DFT results

Formula & System & Functional & Remark & Result \\
\hline
Ir$_{4}$Si$_{5}$ (100) (P2$_{1}$/m)/tristrontium silicate (101) (P4/ncc) interface & - & r2SCAN+rVV10 with HSE06 band edges & this method failed a lab check: a barrier's change between two metals on one substrate & n-type barrier height 2.22 eV; p-type barrier height 3.39 eV \\
titanium nitride (100) (Fm-3m)/dysprosium oxytelluride (101) (I4/mmm) interface & - & r2SCAN+rVV10 with HSE06 band edges & this method failed a lab check: a barrier's change between two metals on one substrate; 4f levels left out & n-type barrier height 0.466 eV; p-type barrier height 1.20 eV \\
dizirconium silicide contact on gallium arsenide (100) & - & r2SCAN with HSE06 band edges & this method failed its lab check & n-type barrier height 0.41 eV; p-type barrier height 0.81 eV \\
Mo$_{5}$Ge$_{3}$ (100) (I4/mcm)/distrontium silicide (100) (Pnma) interface, fit 2 & - & r2SCAN+rVV10 with HSE06 band edges & this method failed a lab check: a barrier's change between two metals on one substrate & n-type barrier height 0.488 eV; p-type barrier height 0.304 eV \\
Re$_{2}$P contact on 6H-SiC (0001) & - & r2SCAN with HSE06 band edges & this method failed its lab check & n-type barrier height 1.06 eV; p-type barrier height 1.85 eV \\
Fm-3m Pd(111) on P63/mmc Al5C3N(0001), fit 2 & - & r2SCAN+rVV10 with HSE06 band edges & this method failed a lab check: a barrier's change between two metals on one substrate & n-type barrier height 1.11 eV; p-type barrier height 1.19 eV \\
molybdenum (100)/1L tin monoxide contact & - & r2SCAN+rVV10 with HSE06 band edges & the sheet didn't stay whole; this method failed a lab check: a barrier's change between two contacts, against spectra & n-type barrier height 2.076 eV; p-type barrier height 1.913 eV \\
chromium (100) (Im-3m)/indium monoselenide (0001) (P6$_{3}$/mmc) interface & - & r2SCAN+rVV10 with HSE06 band edges & this method failed a lab check: a barrier's change between two metals on one substrate & n-type barrier height 0.63 eV; p-type barrier height 0.49 eV \\
nickel (111) (Fm-3m)/copper aluminum disulfide (101) (I-42d) interface & - & r2SCAN+rVV10 with HSE06 band edges & this method failed a lab check: a barrier's change between two metals on one substrate & n-type barrier height 1.70 eV; p-type barrier height 1.44 eV \\
Pm-3m NdCd(110) on I-42d MgSiAs2(100) & - & r2SCAN+rVV10 with HSE06 band edges & this method failed a lab check: a barrier's change between two metals on one substrate; 4f levels left out & n-type barrier height 0.58 eV; p-type barrier height 1.17 eV \\
ruthenium aluminide (110) (Pm-3m)/cadmium tin phosphide (110) (I-42d) interface & - & r2SCAN+rVV10 with HSE06 band edges & this method failed a lab check: a barrier's change between two metals on one substrate & n-type barrier height 0.29 eV; p-type barrier height 0.91 eV \\
monolayer GaS on IrO2(110) & - & r2SCAN+rVV10 with HSE06 band edges & this method failed a lab check: a barrier's change between two contacts, against spectra & n-type barrier height 2.101 eV; p-type barrier height 1.173 eV \\
hafnium diboride contact on cadmium telluride (001) & - & r2SCAN with HSE06 band edges & this method failed a lab check: a barrier's change between two contacts on one III–V crystal; this method failed a lab check: a barrier's change between two nitrides or other such compounds on Si or Ge & n-type barrier height 0.18 eV; p-type barrier height 1.06 eV \\
Fm-3m Co2MnSi(110) on Pnma CaSnO3(001), fit 2 & - & r2SCAN+rVV10 with HSE06 band edges & this method failed a lab check: a barrier's change between two metals on one substrate & n-type barrier height 0.662 eV; p-type barrier height 3.55 eV \\
TiN(001) contact on In$_{0.5}$Ga$_{0.5}$As(001) with Zn at the Ga or In site of the interface & impurity sheet density 1.44×10¹⁴ cm⁻² & r2SCAN meta-GGA & the Fermi level reaches a band edge; an idealized interface; this method failed its lab check on Si and Ge & electron barrier height 0.36 eV; p-type SBH -0.07 eV \\
NbCr2 on 3C-SiC(001) & - & r2SCAN with HSE06 band edges & this method failed its lab check & n-type barrier height 0.43 eV; p-type barrier height 1.80 eV \\
copper germanium telluride (010) (Imm2)/Ba$_{3}$In$_{2}$O$_{6}$ (001) (I4/mmm) interface & - & r2SCAN+rVV10 with HSE06 band edges & this method failed a lab check: a barrier's change between two metals on one substrate & n-type barrier height 0.667 eV; p-type barrier height 1.45 eV \\
palladium (111)/1L molybdenum ditelluride contact & - & r2SCAN+rVV10 with HSE06 band edges & this method failed a lab check: a barrier's change between two contacts, against spectra & n-type barrier height 0.893 eV; p-type barrier height 0.482 eV \\
zirconium disilicide (010) (Cmcm)/CaZnF$_{4}$ (001) (I4$_{1}$/a) interface & - & r2SCAN+rVV10 with HSE06 band edges & this method failed a lab check: a barrier's change between two metals on one substrate & n-type barrier height 0.34 eV; p-type barrier height 7.49 eV \\
trinickel silicide contact on silicon (100), with segregated W & - & r2SCAN with HSE06 band edges & this method failed its lab check & n-type barrier height 0.59 eV; p-type barrier height 0.53 eV \\
nickel nitride (0001) (P6$_{3}$22)/Ag$_{2}$BaS$_{2}$ (0001) (P-3m1) interface & - & r2SCAN+rVV10 with HSE06 band edges & this method failed a lab check: a barrier's change between two metals on one substrate & n-type barrier height 0.31 eV; p-type barrier height 1.68 eV \\
nickel disilicide (111)/1L tungsten diselenide contact & - & r2SCAN+rVV10 with HSE06 band edges & this method failed a lab check: a barrier's change between two contacts, against spectra & n-type barrier height 0.938 eV; p-type barrier height 0.811 eV \\
TiCr$_{2}$ contact on gallium nitride (0001) & - & r2SCAN with HSE06 band edges & this method failed its lab check & n-type barrier height 0.56 eV; p-type barrier height 2.60 eV \\
Fd-3m HfMo2(100) on I-42d CaGeN2(001) & - & r2SCAN+rVV10 with HSE06 band edges & this method failed a lab check: a barrier's change between two metals on one substrate & n-type barrier height 1.63 eV; p-type barrier height 2.37 eV \\
zirconium digermanide (021) (Cmcm)/zirconium oxysulfide (110) (P2$_{1}$3) interface & - & r2SCAN+rVV10 with HSE06 band edges & this method failed a lab check: a barrier's change between two metals on one substrate & n-type barrier height 1.00 eV; p-type barrier height 2.48 eV \\
selenium substituting for nitrogen at the Pd(001)/GaN(0001) interface & impurity sheet density 1.42×10¹⁴ cm⁻² & r2SCAN meta-GGA & the cell has a built-in field; a lone dopant may differ; an idealized interface; this method failed its lab check on Si and Ge & electron barrier height 1.16 eV; p-type SBH 1.19 eV \\
Im-3m V(110) on P21/c As2Se3(010) & - & r2SCAN+rVV10 with HSE06 band edges & this method failed a lab check: a barrier's change between two metals on one substrate & n-type barrier height 1.66 eV; p-type barrier height 0.303 eV \\
ZrIr$_{3}$ contact on silicon (111) & - & r2SCAN with HSE06 band edges & this method failed its lab check & n-type barrier height 0.49 eV; p-type barrier height 0.63 eV \\
nickel disilicide (110) (Fm-3m)/TiPtGe (110) (F-43m) interface & - & r2SCAN+rVV10 with HSE06 band edges & this method failed a lab check: a barrier's change between two metals on one substrate & n-type barrier height 0.86 eV; p-type barrier height 0.64 eV \\
hafnium digermanide (001) (Cmcm)/strontium oxide (100) (Fm-3m) interface, fit 2 & - & r2SCAN+rVV10 with HSE06 band edges & this method failed a lab check: a barrier's change between two metals on one substrate & n-type barrier height 0.498 eV; p-type barrier height 4.28 eV \\
cobalt disilicide (111) (Fm-3m)/hafnium oxide (10-1) (P2$_{1}$/c) interface & - & r2SCAN+rVV10 with HSE06 band edges & this method failed a lab check: a barrier's change between two metals on one substrate & n-type barrier height 1.68 eV; p-type barrier height 3.98 eV \\
LiPd (10-10) (P-6m2)/lanthanum yttrium oxide (100) (Pnma) interface & - & r2SCAN+rVV10 with HSE06 band edges & this method failed a lab check: a barrier's change between two metals on one substrate & n-type barrier height 2.95 eV; p-type barrier height 3.41 eV \\